Formula & Space group & Functional & Result \\
\hline
GaIn3Al4 & No. 123 & r2SCAN & unit cell volume 160.5 Å³; number of atoms in the cell 8 \\
Ge2N2S & No. 139 & WC & cell volume V 164.5 Å³; number of formula units Z 2 \\